Cs2ThCl4I2 (C2/m, No. 12) / GGA-PBEsol / unit-cell volume: 686.1 Å³ / number of atoms in the cell: 18